* Ag2Br6Mo in No. 148: optB86b-vdW+SOC magnetic moment 2.00 μB/formula unit
* Ta2Se in P4/nmm: vdW-DF-cx magnetic moment 0.00 μB per formula unit